First-principles data

compound	symmetry	theory	m_h (∥ ab) [m_e]	hole effective mass along c [m_e]
HgCrSbCl6	P312	r2SCAN+U+rVV10	3.4	4.9